compound & space group & method & volume [Å³/atom] \\
\hline
cubic ThPd3 & Pm-3m, cubic & r²SCAN & 18.5 \\